Calculated properties

Within r2SCAN+rVV10, PtSi (011) with an Al (001) overlayer (remark: this method failed its lab check) is found to have a W_sep of 2.02 J/m^2, a W_adh (upper limit 2 × metal surface energy) of 2.02 J/m^2 and a contact angle θ of 46 °.